First-principles data

We ran r²SCAN+U+rVV10 on TlFe2OCl5 [P4/mbm] and found that its unit cell volume is 401.6 Å³ and its number of atoms in the cell is 18. We ran r²SCAN on Na<sub>6</sub>In<sub>2</sub>As<sub>3</sub>P [No. 8] and found that its unit cell volume is 615.3 Å³ and its number of atoms in the cell is 24. When LiHgGaS<sub>3</sub> [No. 20] is calculated with HSE06, the unit cell volume is 526.6 Å³, the number of formula units Z is 4 and the volume per atom is 21.94 Å³. When fluorite-type PtSn<sub>2</sub> [No. 225] is calculated with GGA-PBEsol, the unit cell volume (12 atoms) is 269.3 Å³. We ran r²SCAN+rVV10 on BiHf7Si7BO32 [Pmm2] and found that its unit cell volume is 510.2 Å³ and its number of formula units Z is 1. When CaNi<sub>2</sub>InZn<sub>2</sub> [No. 164] is calculated with MACE-MPA-0 (machine-learned potential), the unit cell volume is 107.4 Å³ and the number of formula units Z is 1. We ran r²SCAN on RbLuRuH<sub>6</sub> [No. 216] and found that its unit cell volume is 402.6 Å³ and its number of atoms in the cell is 36. We ran r²SCAN+rVV10 on AuGaH<sub>4</sub> [No. 65] and found that its unit cell volume (Z = 2) is 134.1 Å³ and its volume per atom is 11.18 Å³. We ran r²SCAN on SnGe3 [P63mc] and found that its unit cell volume (8 atoms) is 206.7 Å³. We ran LDA on SrMg [No. 221] and found that its unit cell volume (2 atoms) is 66.92 Å³. When Ag<sub>5</sub>PdBr<sub>8</sub> [No. 82] is calculated with r²SCAN+rVV10, the unit cell volume (28 atoms) is 702.0 Å³. When silver(I) iodate [No. 29] is calculated with r²SCAN, the unit cell volume is 626.8 Å³, the number of atoms in the cell is 40 and the volume per atom is 15.67 Å³. We ran CHGNet 0.3.0 (machine-learned potential) on hafnium titanate [No. 166] and found that its unit cell volume (hexagonal axes, 18 atoms) is 183.5 Å³ and its volume per atom is 10.20 Å³. We ran LDA on SrCaFe<sub>4</sub>As<sub>4</sub> [No. 65] and found that its unit cell volume (20 atoms) is 320.6 Å³. We ran HSE06 on ScRhNiIn [No. 216] and found that its unit cell volume is 253.8 Å³, its number of atoms in the cell is 16 and its volume per atom is 15.86 Å³. We ran MACE-MPA-0 (machine-learned potential) on SnSeO5 [C2/c] and found that its unit cell volume is 426.5 Å³, its number of atoms in the cell is 28 and its volume per atom is 15.23 Å³. We ran r²SCAN on Rb<sub>4</sub>YPu<sub>3</sub>O<sub>12</sub> [No. 139] and found that its unit cell volume (Z = 2) is 636.4 Å³ and its volume per atom is 15.91 Å³. We ran PET-MAD-S 1.6 (machine-learned potential) on WC-type niobium mononitride and found that its unit cell volume is 21.91 Å³, its number of atoms in the cell is 2 and its volume per atom is 10.95 Å³. When YPdRhGe<sub>2</sub> [No. 119] is calculated with MS-B86bl, the unit cell volume (Z = 2) is 177.2 Å³ and the volume per atom is 17.72 Å³. When Cd3Hf2SnO9 [P3m1] is calculated with GGA-PBEsol, the unit cell volume is 204.2 Å³ and the number of formula units Z is 1. When YNiAl2 [Cmcm] is calculated with GGA-PBE, the unit cell volume is 286.7 Å³ and the number of atoms in the cell is 16. We ran r²SCAN on Pd<sub>7</sub>Sb [No. 225] and found that its unit cell volume (Z = 4) is 496.6 Å³ and its volume per atom is 15.52 Å³. When CaPbZr<sub>2</sub>O<sub>6</sub> [No. 25] is calculated with GGA-PBE, the unit cell volume is 147.2 Å³ and the number of formula units Z is 1. When AgAu [No. 123] is calculated with MACE-MPA-0 (machine-learned potential), the unit cell volume is 35.94 Å³ and the number of atoms in the cell is 2. We ran GGA-PBEsol on Ta3W12MoN24 [P-31m] and found that its unit cell volume (Z = 1) is 437.2 Å³. When AgAl4 [C2/m] is calculated with rVV10, the unit cell volume is 168.4 Å³, the number of formula units Z is 2 and the volume per atom is 16.84 Å³. We ran GGA-PBE on Fe2CoMn [R3m] (remark: doubtful) and found that its unit cell volume (hexagonal axes) is 130.8 Å³, its number of formula units Z is 3 and its volume per atom is 10.90 Å³. We ran r²SCAN on AuAs2Te [P2/m] and found that its unit cell volume is 90.40 Å³, its number of formula units Z is 1 and its volume per atom is 22.60 Å³. We ran GGA-PBEsol on AlTi [No. 12] and found that its unit cell volume is 351.8 Å³ and its number of formula units Z is 10. We ran r²SCAN+rVV10 on Tl4BaV2O8 [I41/a] and found that its unit cell volume (60 atoms) is 1096 Å³. We ran r²SCAN on TaNbTc2 [Fm-3m] and found that its unit cell volume is 255.7 Å³ and its number of formula units Z is 4. We ran GGA-PBEsol on Pt<sub>2</sub>HgS<sub>3</sub> [No. 164] and found that its unit cell volume (12 atoms) is 224.5 Å³.